DFT results

Q: What does r²SCAN+rVV10 give for W2C(010) on top of FeSe2(010) (remark: this method failed a lab check: work of separation)?
A: The work of separation is 2.75 J/m².

Task: estimate the r²SCAN shifted to the HSE06 gap result for tetragonal GdYV2O8 in I-4m2, tetragonal.
Answer: refractive index at 589 nm (across c) 2.03 and refractive index at 589 nm (along c) 2.21

Q: What does AM05 give for trigonal Mg3Y3Ir2Al in P31m, trigonal?
A: The density of states within about 0.4 eV of the Fermi level is 0.619 states/eV per atom.

Q: What does DFT (r2SCAN) give for tetragonal SiO2 (silicon(IV) oxide) in I-42d, tetragonal?
A: The specific heat at 300 K is 0.738 J/(g K).

Task: estimate the r²SCAN+U+rVV10 result for monoclinic TlAgMnBr4 in P21/m, monoclinic.
Answer: mean Bader basin volume (Tl) 31.7 Å³, mean Bader basin volume (Ag) 21.4 Å³, mean Bader basin volume (Mn) 14.1 Å³ and mean Bader basin volume (Br) 35.0 Å³

Task: estimate the DFT (r2SCAN) result for BaNiIn4 in Cmcm.
Answer: reflectance (450 nm) 60 %, reflectance (550 nm) 63 %, reflectance (633 nm) 66 % and reflectance (650 nm) 67 %

Q: What does r²SCAN+rVV10 give for GaAtCl in C2/m?
A: The field gradient Vzz (Ga) is -11.0 ×10²¹ V/m², the field gradient's asymmetry (Ga) is 0.56, the quadrupole coupling size (Ga) is 45.5 MHz, the highest NQR line (Ga) is 23.9 MHz, the field gradient Vzz (At) is -112 ×10²¹ V/m² and the field gradient's asymmetry (At) is 0.27.

Task: estimate the DFT (LDA) result for RhCd3Cu4 in I4/mmm.
Answer: density of states within about 0.2 eV of the Fermi level 0.361 states/eV per atom

Task: estimate the GW (G0W0@HSE06) result for tetragonal SnH8 in I-4m2, tetragonal (at 1 GPa).
Answer: calculated band gap 8.77 eV

Task: estimate the DFT (r2SCAN) result for BaMgRhGa2 in P4/mmm.
Answer: site moments (Ba) 0.08 μB and site moments (Rh) 0.13 μB

When Y (hcp, P63/mmc) is measured, the work function is 3.1 eV (polycrystal).
Task: estimate the DFT (r2SCAN) result for the face-centered cubic yttrium(100) surface.
Answer: work function 2.69 eV

Task: estimate the DFT (r2SCAN) result for tetragonal Sc4Ir5Al in P4/mmm, tetragonal.
Answer: mean Bader basin volume (Sc) 9.3 Å³, mean Bader basin volume (Ir) 23.4 Å³ and mean Bader basin volume (Al) 5.1 Å³

Q: What does DFT (r2SCAN) give for trigonal Ba3Au2Cd2As4 in P-3m1, trigonal?
A: The lowest optical phonon at the zone centre (negative if imaginary) is 32.91 cm⁻¹.

Q: What does DFT (r2SCAN) give for tetragonal NiRhSn4 in I4/mcm, tetragonal?
A: The absorption of a small sphere in water (400 to 700 nm) is 12 μm²/μm³ and the absorption of a small sphere in water (700 to 1350 nm) is 4.4 μm²/μm³.

Q: What does DFT (r2SCAN) give for tetragonal BaCu2GaGe in P4/nmm, tetragonal?
A: The states at the Fermi level per eV per atom of its element (Ba 5d) is 0.61, the states at the Fermi level per eV per atom of its element (Cu 3d) is 0.15, the states at the Fermi level per eV per atom of its element (Ga 4s) is 0.056, the states at the Fermi level per eV per atom of its element (Ga 4p) is 0.67, the states at the Fermi level per eV per atom of its element (Ge 4s) is 0.033 and the states at the Fermi level per eV per atom of its element (Ge 4p) is 0.74.

Q: What does r²SCAN+rVV10 give for monoclinic Cs5InCl6 in C2/m, monoclinic?
A: The nearest neighbours (In–Cl) is 3.26 Å and the nearest neighbours (Cs–Cl) is 3.41 Å.

Task: estimate the DFT (r2SCAN) result for cubic AlN (aluminium nitride) in F-43m, cubic.
Answer: electron Frohlich coupling 0.750, electron polaron binding 86 meV, electron polaron mass 0.43 m_e, hole Frohlich coupling 1.74, hole polaron binding 202 meV and hole polaron mass 2.3 m_e

Q: What does DFT (r2SCAN) give for orthorhombic Cu3NbTe2S2 in Cmm2, orthorhombic?
A: The highest polar longitudinal frequency is 426 cm-1.

Q: What does r²SCAN+U give for monoclinic AgCoTeO6 in Cc, monoclinic?
A: The mean Bader basin volume (Ag) is 15.1 Å³, the mean Bader basin volume (Co) is 6.7 Å³, the mean Bader basin volume (Te) is 8.8 Å³ and the mean Bader basin volume (O) is 12.3 Å³.

Experiment gives BaCN2 (orthorhombic, Pn21a or Pnma) a density of 3.11 g/cm³ (single crystal, X-ray density, X-ray diffraction).
Q: What does DFT (r2SCAN) give for rhombohedral BaCN2 (barium carbodiimide) in R-3c, rhombohedral?
A: The energy above hull is 53 meV/atom, the cohesive energy is 5.70 eV/atom and the density is 3.68 g/cm³.

Task: estimate the DFT (r2SCAN) result for the monoclinic Ba2AgAu2(112) surface in C2/m, monoclinic.
Answer: surface energy 0.49 J/m²

Q: What does DFT (LDA) give for monoclinic C6H8N2O2 in P21/c, monoclinic (at 8 GPa)?
A: The hole mass (harmonic mean over directions) is 1.553 m_e.

Q: What does DFT (r2SCAN) give for monoclinic Sr3Ni2Sn3 in C2/m, monoclinic?
A: The field gradient Vzz (Ni) is -3.65 ×10²¹ V/m², the field gradient's asymmetry (Ni) is 0.86, the quadrupole coupling size (Ni) is 14.3 MHz and the highest NQR line (Ni) is 7.99 MHz.

Q: What does HSEsol give for FeCuSe3 in R-3?
A: The largest spin moment on one atom is 3.099 μB.